DFT results

| compound | space group | theory | rms electron speed at EF [×10⁶ m/s] | logarithmic moment ωln of the Eliashberg function [meV] | coupling-weighted RMS phonon energy [meV] | electron-phonon coupling constant λ times mean square phonon energy [meV²] | energy below which phonons contribute 50% of the EPC constant λ [meV] | energy of the highest-frequency phonon mode [meV] |
|---|---|---|---|---|---|---|---|---|
| orthorhombic TaW | Cmmm | DFT (r2SCAN) | 0.71 | 15 | 18 | 140 | 17 | 26 |